Calculated properties

formula, space group, method, result
Pb2RuGeO6, I4/m, SevenNet-0 (machine-learned potential), cell volume V 245.2 Å³; number of formula units Z 2; volume per atom 12.26 Å³
FeNi9Sn2, P4/mmm, DFT-r2SCAN, unit-cell volume (12 atoms) 144.1 Å³; volume per atom 12.01 Å³
Ca3Ru4Ge4, I-43m, DFT-r2SCAN, unit cell volume 431.9 Å³; number of atoms in the cell 22
NbMo, Cmmm, DFT-PBE, volume of the unit cell 66.98 Å³; number of formula units Z 2; volume per atom 16.75 Å³
SrIrGe2, R-3m, MACE-MPA-0 (machine-learned potential), "unit cell volume (hexagonal axes, 12 atoms) 261.4 Å³; volume per atom 21.79 Å³"
LaAgMo2O8, I-4, DFT-r2SCAN, unit-cell volume (Z = 2) 333.7 Å³
W2MoS6O3, Cmmm, DFT-PBE, volume of the unit cell 556.5 Å³; number of atoms in the cell 24
A15 V3Sn, Pm-3n, DFT-r2SCAN, cell volume 120.5 Å³; number of formula units Z 2; volume per atom 15.07 Å³
Mo3Cr4, I4/mmm, DFT-r2SCAN, volume of the unit cell (14 atoms) 185.9 Å³
InGaSb2, I-42d, DFT-r2SCAN, cell volume V 509.7 Å³; number of formula units Z 4
TiIr2, Cmcm, DFT-r2SCAN, volume of the conventional unit cell 176.3 Å³; number of formula units Z 4
tin sesquioxide, P2_1/c, PET-OMAD-S (machine-learned potential), volume of the unit cell (20 atoms) 277.5 Å³; volume per atom 13.88 Å³
GaAsO4, C2221, DFT-r2SCAN, volume of the unit cell (24 atoms) 355.7 Å³
MnFe2Ge, P4/mmm, DFT-PBEsol, cell volume (Z = 1) 46.35 Å³; volume per atom 11.59 Å³
KNaCa2Bi2, P4mm, r²SCAN+rVV10, volume of the conventional unit cell 228.3 Å³; number of atoms in the cell 6
ordered GeS1.5Se0.5, P1, r²SCAN+D3(BJ), cell volume V (6 atoms) 160.6 Å³